| crystal | space group | system | theory | remark | result |
|---|---|---|---|---|---|
| La2Pd6B | R-3m | - | DFT (r2SCAN) | - | avg. Bader charge (La) 1.56 e; avg. Bader charge (Pd) -0.52 e; avg. Bader charge (B) 0.02 e |
| Y4SeS3 | P63/mmc | - | DFT (r2SCAN) | - | light transmittance τ_v of a 10 nm layer 63 %; hyperbolic bandwidth 0.14 eV; average imaginary part of the interband relative permittivity (800–2500 nm) 33 |
| NaCl-type LuBi | - | free carriers (electrons) | r2SCAN with spin–orbit coupling | The undoped crystal's own electrons and holes change the coefficient by 10 μV/K or more up to 10²¹ per cm³ at 300 K, up to 10²¹ at 600 K and up to 10²¹ at 900 K, and the second set's often at heavier doping and lower temperature too. Those values hang on the overlap, and on giving electrons and holes the same relaxation time. r2SCAN can close a real gap. HSE06 gives these bands no gap | maximum S²σ/τ at 300 K 1.2 ×10¹⁰ W/(m K² s); maximum S²σ/τ at 600 K 4.7 ×10¹⁰ W/(m K² s); maximum S²σ/τ at 900 K 10 ×10¹⁰ W/(m K² s) |
| BiMgRuO6 | P-31c | temperature: 300 K | DFT (r2SCAN) | - | a-axis κ_ph within one 100 nm crystallite 3.8 W/(m K); phonon thermal conductivity in the b direction inside one 100 nm grain 3.8 W/(m K); lattice thermal conductivity κ_L of an individual 100 nm crystallite along the c axis 2.0 W/(m K) |
| LiSbTeO6 | P-31c | - | DFT (r2SCAN) | - | rigidity modulus 34 GPa; Young's modulus 87 GPa |
| Sc2InAl3N6 | P-3m1 | - | hybrid DFT (HSE06) | - | enthalpy of formation -1.25 eV per atom |
| Cs2Li2ZnF6 | R-3m | - | r2SCAN shifted to the HSE06 gap | - | direct absorption onset at α = 1 μm⁻¹ 8.70 eV; calculated excess of the optical onset over the energy gap 0.86 eV; direct absorption onset at α = 10 μm⁻¹ 9.13 eV; coefficient of direct absorption for 589 nm light 0.00 per μm; η_max of an ideal 0.5 μm thick solar cell (direct transitions only) 0.0 % |
| MnCuSb2 | Amm2 | - | DFT (r2SCAN) | - | Mn magnetic moment 3.79 Bohr magnetons |
| Cs2AuAs | Cmcm | - | hybrid DFT (HSE06) | - | enthalpy of formation -0.53 eV per atom |
| Hf2Ni2Pd2InAl | P-4m2 | - | DFT (r2SCAN) | - | maximum ρλ over the transport axes 12.9 ×10⁻¹⁶ Ω m² |
| Nb2MoGa2 | P4/mbm | (1 0 0) face, t_film = 10.1 Å | hybrid DFT (HSE06) | - | WF 4.27 eV |
| MgN2Cl2 | C2/m | - | r2SCAN+rVV10 shifted to the HSE06 gap | - | refractive index n at 45° from [100] (λ = 589 nm) 1.56; index of refraction for b-polarized light (589 nm) 1.57; refractive index n for 589 nm light polarised at 39° to the c axis 1.65 |